DFT results

Calculations on LiLa2AsO6 (R-3) with r2SCAN meta-GGA yield a volume of the conventional unit cell (hexagonal axes) of 342.6 Å³, a number of formula units Z of 3 and a volume per atom of 11.42 Å³.
With r2SCAN meta-GGA, we obtain for BiRhMg<sub>2</sub> (P4/mmm, #123) a volume of the conventional unit cell (Z = 1) of 81.76 Å³ and a volume per atom of 20.44 Å³.